DFT results

Formula	Symmetry	Functional	Result
monoclinic CdZnTe2	Cm	r2SCAN+rVV10	stiffness coefficient c44 16.4 GPa; stiffness coefficient c55 21.1 GPa; stiffness coefficient c66 15.2 GPa; stiffness coefficient c15 7.7 GPa; stiffness coefficient c25 -3.0 GPa; stiffness coefficient c35 -1.2 GPa
bilayer with ZrNBr on top of MoSi2N4	-	HSE06 with r2SCAN's spin-orbit shift	calculated band gap of MoSi2N4 2.40 eV; calculated band gap of ZrNBr 2.58 eV